Computed values

| Compound | Symmetry | Case | Method | Result |
|---|---|---|---|---|
| CuPtO2 | Pmna | temperature: 300 | r2SCAN+U | four-phonon scattering fraction for heat-carrying modes at 300 K from the Boltzmann transport equation with r2SCAN+U 13.8 %; Λ_50 (r2SCAN+U phonon BTE, 300 K) 193.5 nm |
| Cu2CdO4 | #88 | - | r2SCAN+U | four-phonon scattering fraction for heat-carrying modes at 300 K from the Boltzmann transport equation with r2SCAN+U 5.6 %; gain in phonon thermal conductivity at 300 K with a single isotope per element (r2SCAN with a Hubbard U) 1.3 % |